r2SCAN gives intermetallic HfCrCo$_4$ [No. 216] a Hf 5d PDOS at E$_F$ (states/eV/Hf atom) of 0.77, a Cr 3d PDOS at E$_F$ (states/eV/Cr atom) of 0.59 and a Co 3d PDOS at E$_F$ (states/eV/Co atom) of 1.37.
r2SCAN predicts that ZrAuSn2 [P4/mmm] has a D(E$_F$) of 0.47 per eV per atom.
r²SCAN+U+rVV10 predicts that Fr2NaVCl6 [Fm-3m] has a V–Cl nearest-neighbor distance of 2.40 angstrom, a Na–Cl nearest-neighbor distance of 2.77 angstrom and a Fr–Cl nearest-neighbor distance of 3.66 angstrom.
r²SCAN+rVV10 gives AsP [C2/m] a bulk/shear modulus ratio of 1.23, a speed of longitudinal sound waves of 3.92 km s⁻¹, a transverse speed of sound of 2.45 km s⁻¹, an average acoustic velocity of 2.70 km s⁻¹, a Debye temperature T$_D$ of 280 K and a κ$_{min}$ of 0.60 W/(m K).
HSE06 gives a (110)-oriented surface of intermetallic CaMgLa$_2$ [No. 123] (8.5-Å-thick slab) a WF of 2.9 eV.
HISS+SOC gives a (100)-oriented surface of lanthanum indium oxide (LaInO) [No. 129] (10.1-Å-thick slab) a calculated energy gap of 0.0 eV.
r²SCAN+rVV10 gives Ba$_4$InO$_{12}$Sb$_3$ [No. 141] a calculated energy gap of 1.0 eV.
r2SCAN predicts that intermetallic ScRu$_2$Al [No. 44] has a cell volume per atom of 15 Å^3/atom.
HSE06+D3 gives ordered Hg$_{0.5}$Cd$_{0.5}$Te [No. 160] a cell volume per atom of 33 Å^3/atom.
r2SCAN predicts that intermetallic MnIn$_{12}$ [No. 204] (at 3 gigapascals) has a net magnetic moment μ of 0.3 μB/atom.
BEEF-vdW predicts that ordered Ga$_{0.25}$Al$_{0.75}$As$_{0.5}$P$_{0.25}$Sb$_{0.25}$ [No. 6] has a cell volume per atom of 25 Å^3/atom.
r2SCAN gives intermetallic HfPt$_2$Cu [No. 123] an asymmetry parameter of the electric field gradient at Hf of 0.00, an EFG V$_{zz}$ (Cu) of 5.38 ×10²¹ V/m² and an asymmetry parameter of the electric field gradient at Cu of 0.00.
r2SCAN gives AtO$_6$RbSr$_2$ [No. 148] a convex hull distance ΔE$_{hull}$ of 21 meV/atom, a mass per unit volume of 5.31 g/cm^3 and a ΔE$_f$ with SOC of -1.652 eV atom⁻¹.
SCAN gives intermetallic ZrTi$_2$Mo [No. 123] a ΔH$_f$ of 0.0 eV atom⁻¹.
r2SCAN gives TaWIr2 [P4/mmm] an optical absorption per unit volume of a small spherical particle in water between 400 and 700 nm of 9.1 μm²/μm³ and an optical absorption per unit volume of a small spherical particle in water between 700 and 1350 nm of 6.8 μm²/μm³.
r²SCAN with spin–orbit coupling gives holes in alpha-BaCu$_2$S$_2$ a (S²σ/τ)_max at T = 300 K of 4.6 ×10¹⁰ W/(m K² s), a (S²σ/τ)_max at T = 600 K of 14 ×10¹⁰ W/(m K² s) and a (S²σ/τ)_max at T = 900 K of 26 ×10¹⁰ W/(m K² s).
r2SCAN predicts that intermetallic Ca$_2$Ni$_2$Zn [No. 71] has a real part of the dielectric constant at a wavelength of 633 nm of -3.5 and an imaginary permittivity ε″ at 633 nm of 14.
r²SCAN+rVV10 gives Ni(001) on V-ended SrVO3(001) (cubic perovskite structure) (remark: this method failed its lab check) an interface separation energy of 2.19 J/m2, a work of adhesion (limited to the metal's work of cohesion) of 2.19 J/m2 and a contact angle (CA) of 104 °.
r²SCAN with HSE06 band edges predicts that a bromine dopant on a sulfur site (Br$_\text{S}$) in iridium sulfide (Ir$_2$S$_3$) [No. 60] (Wyckoff 8d, x = 0.15, y = 0.11, z = 0.39) (remark: further charges may be stable) has an E(+1/0) - E$_{VBM}$ of 1.67 eV and an E$_{CBM}$ - E(+1/0) of 0.11 eV.
r2SCAN gives lanthanum gold antimonide (La$_2$Au$_3$Sb) [No. 25] a perceptual lightness L* of 73, a CIELAB red-green coordinate a* of 0.00, a yellowness (b*) of 3 and a CIELAB chroma of 3.
r2SCAN predicts that intermetallic MgCu$_4$In [No. 216] has an optical absorption per unit volume of a small spherical particle in water between 400 and 700 nm of 14 μm²/μm³ and an optical absorption per unit volume of a small spherical particle in water between 700 and 1350 nm of 6.2 μm²/μm³.
r2SCAN predicts that Na2TiWO6 [P4mm] has a hole eff. mass (ab plane) of 1.1 mₑ.
r2SCAN predicts that RhTaO4 [I41md] (at 300 K) has a median heat-carrier MFP of 89 nm, a median speed of heat-carrying phonons of 2.9 km s⁻¹ and a thermal-conductivity-weighted median phonon lifetime of 24 ps.
r2SCAN predicts that cesium rubidium rhodium fluoride (Cs$_2$RbRh$_3$F$_{12}$) [No. 166] has a number of electrons in occupied 5p states per Cs atom of 6.0, a cesium 5p band centre (filled states only, valence band top at zero) of -6.59 eV, a number of electrons in occupied 4p states per Rb atom of 6.0, a rubidium 4p band centre (filled states only, valence band top at zero) of -8.77 eV, a number of electrons in occupied 4d states per Rh atom of 7.1 and a rhodium 4d band centre (filled states only, valence band top at zero) of -2.09 eV.